Task: estimate the GGA-PBEsol result for GeSiO4 in I-4, No. 82.
Answer: volume 15 Å³ per atom

Q: What does r²SCAN+rVV10 give for HgZnTe2 in Pmn2_1, No. 31 (at T = 300 K)?
A: The lattice thermal conductivity (a) is 1.3 W/(m K), the lattice thermal conductivity (b) is 0.82 W/(m K) and the lattice thermal conductivity (c) is 1.1 W/(m K).

Q: What does r²SCAN+rVV10 give for Ba8Pd2Cu in C2/m, No. 12?
A: The field gradient Vzz (Pd) is 7.60 ×10²¹ V/m², the field gradient's asymmetry (Pd) is 0.55, the quadrupole coupling size (Pd) is 121 MHz, the highest NQR line (Pd) is 34.6 MHz, the field gradient Vzz (Cu) is -4.52 ×10²¹ V/m² and the field gradient's asymmetry (Cu) is 0.24.

Task: estimate the LDA result for Hf2VS3Te3 in P3m1, No. 156 (in the Hf2NbS3Te3 lattice).
Answer: density of states within about 0.2 eV of the Fermi level 0.492 states/eV per atom, spin polarisation near the Fermi level 51.95 % and largest spin moment on one atom 1.291 μB

Q: What does HSE06 + SOC give for holes in the valence band of Ba2YGaTe5 in Cmc2_1, No. 36?
A: The Seebeck coefficient at 900 K (doping 1e+18 per cm³) is 415 μV/K, the Seebeck coefficient at 900 K (doping 1e+19 per cm³) is 403 μV/K, the Seebeck coefficient at 900 K (doping 1e+20 per cm³) is 218 μV/K and the Seebeck coefficient at 900 K (doping 1e+21 per cm³) is 67 μV/K.

Task: estimate the r²SCAN+rVV10 result for C26H26Cu2N8O8 in P-1, No. 2.
Answer: mean Bader basin volume (Cu) 11.4 Å³, mean Bader basin volume (C) 9.4 Å³, mean Bader basin volume (O) 15.8 Å³, mean Bader basin volume (N) 12.4 Å³ and mean Bader basin volume (H) 6.0 Å³

Q: What does r²SCAN give for Ra2AcSbO6 in R-3, No. 148?
A: The hole mass (in the ab plane) is 5.6 m_e and the hole mass (along c) is 5.4 m_e.

Q: What does r²SCAN give for KPdF3 in Pm-3m, No. 221?
A: The elastic constant (C11) is 160 GPa, the elastic constant (C12) is 33.3 GPa and the elastic constant (C44) is 13.4 GPa.

Task: estimate the r²SCAN result for Li2VN2 in P4_2/nmc, No. 137.
Answer: density 3.21 g/cm³, energy above competing phases 189 meV/atom, cohesive energy 4.36 eV/atom and states at Fermi level 0.20 per eV per atom

Task: estimate the r²SCAN result for TiMo2AlC2 MAX phase.
Answer: resistivity from phonons at 300 K (in the basal plane) 44.45 μΩ cm, resistivity from phonons at 300 K (along c) 101.5 μΩ cm, electron-phonon coupling constant λ 0.581 and electrons' mean free path at 300 K 3.172 nm

Q: What does r²SCAN+rVV10 give for neutral antisite S on the Mn sublattice (S_Mn) in Mn2SCl2 in C2/m, No. 12 (30-atom simulation cell, with respect to the elemental phases)?
A: The formation energy is 4.3 eV.

Q: What does r²SCAN give for Ba2Cu2TeSeF2 in P4mm, No. 99?
A: The theoretical least direct gap with spin-orbit coupling is 1.37 eV.